Calculated properties

hybrid DFT (HSE06) gives orthorhombic TaWIr3Co3 [Amm2] (under 10 GPa pressure) a computed band gap of 0.00 eV.